Simulation summary

r²SCAN run on HfZrFeGe2 (#12) finished: average Bader volume of Hf = 14.7 Å³, average Bader volume of Zr = 16.1 Å³, average Bader volume of Fe = 13.7 Å³, average Bader volume of Ge = 20.2 Å³
r²SCAN run on NbNi4Al5 (P4/mmm) finished: average Bader volume of Nb = 18.2 Å³, average Bader volume of Ni = 18.1 Å³, average Bader volume of Al = 7.3 Å³
r2SCAN+U+rVV10 run on Cs6ZnFeO5 (#8) finished: average Bader volume of Cs = 34.0 Å³, average Bader volume of Zn = 15.5 Å³, average Bader volume of Fe = 17.2 Å³, average Bader volume of O = 17.8 Å³
r2SCAN+U run on KCo(CO3)(PO4) (#2) finished: average Bader volume of K = 20.4 Å³, average Bader volume of Co = 6.8 Å³, average Bader volume of C = 3.1 Å³, average Bader volume of P = 2.8 Å³, average Bader volume of O = 14.3 Å³
r2SCAN+rVV10 run on GeVTe3 (#2) finished: average Bader volume of Ge = 19.5 Å³, average Bader volume of V = 12.6 Å³, average Bader volume of Te = 36.3 Å³
r²SCAN run on GeS (germanium monosulfide) (#19) finished: average Bader volume of Ge = 20.5 Å³, average Bader volume of S = 25.9 Å³
r²SCAN run on LaYRu4P4 (#123) finished: average Bader volume of La = 21.6 Å³, average Bader volume of Y = 14.2 Å³, average Bader volume of Ru = 16.2 Å³, average Bader volume of P = 16.5 Å³
r²SCAN run on RhPd3Ge4 (#6) finished: average Bader volume of Rh = 16.8 Å³, average Bader volume of Pd = 16.9 Å³, average Bader volume of Ge = 14.8 Å³
r²SCAN run on V3Mo2Ru (#123) finished: average Bader volume of V = 10.2 Å³, average Bader volume of Mo = 17.4 Å³, average Bader volume of Ru = 18.4 Å³
r²SCAN run on La2NiCu2 (C2/m) finished: average Bader volume of La = 24.1 Å³, average Bader volume of Ni = 19.0 Å³, average Bader volume of Cu = 21.1 Å³
r²SCAN run on TiNbC2 (R-3m) finished: average Bader volume of Ti = 7.9 Å³, average Bader volume of Nb = 10.6 Å³, average Bader volume of C = 12.1 Å³
r²SCAN run on Ca2Ni4AlGe3 (#115) finished: average Bader volume of Ca = 12.9 Å³, average Bader volume of Ni = 17.0 Å³, average Bader volume of Al = 9.1 Å³, average Bader volume of Ge = 19.3 Å³